Crystal & Theory & Remark & Result \\
\hline
a-Sn$_{16.8}$Ga$_{13.9}$In$_{5.9}$O$_{63.4}$ & r2SCAN+rVV10 & a learned potential made the glass & mass density ρ$_{m}$ 6.228 g cm⁻³; E 125.741 GPa; cation coordination number (mean) 5.374; mean bond distance 2.028 angstrom; ΔE$_{f}$ -1.834 eV per atom \\
amorphous germanium-silicon-arsenic-selenium (22 at.% Ge, 7 at.% Si, 11 at.% As and 60 at.% Se) & r2SCAN+rVV10 & a learned potential made the glass & mass density ρ$_{m}$ 4.123 g cm⁻³; E 18.330 GPa; average CN 2.677; mean bond distance 2.381 angstrom; ΔE$_{f}$ -0.198 eV per atom \\